First-principles data

SnCSi [P-3m1] was studied in r2SCAN, where its conventional cell volume equals 104.5 Å³ and its number of atoms in the cell equals 6.
Li2CN2 [I4/mmm] was studied in PBEsol, where its conventional cell volume (10 atoms) equals 116.5 Å³.
Within r2SCAN, ScAuSe2 [R3m] is found to have a conventional cell volume (hexagonal axes, Z = 3) of 282.2 Å³.
Within PBE+D3, Ga3SbAs2 [I-4m2] is found to have a conventional cell volume of 306.0 Å³, a number of formula units Z of 2 and a volume per atom of 25.50 Å³.
In2Ga2S2TeSe [P3] was studied in PET-MAD-S 1.6+D3(BJ) (machine-learned potential), where its conventional cell volume equals 640.9 Å³, its number of atoms in the cell equals 24 and its volume per atom equals 26.70 Å³.
WMo3S8 [Pmm2] was studied in rev-vdW-DF2, where its conventional cell volume equals 214.8 Å³, its number of atoms in the cell equals 12 and its volume per atom equals 17.90 Å³.
Within PBE, Ca2MoWO8 [I-4] is found to have a conventional cell volume of 322.3 Å³ and a number of atoms in the cell of 24.
ZnPdScF7 [P-1] was studied in r2SCAN, where its conventional cell volume (Z = 2) equals 241.8 Å³ and its volume per atom equals 12.09 Å³.